Calculated properties

Within r2SCAN meta-GGA, Co1 Ir4 Ni1 [No. 36] is found to have an energy above the convex hull of 57 meV/atom, a cohesive energy per atom of 6.26 eV/atom, a N(EF) of 1.10 per eV per atom, a γ_band of 15.60 mJ/(mol K²), a density of 18.62 g cm⁻³ and a ΔHf (incl. SOC) of 0.035 eV/atom.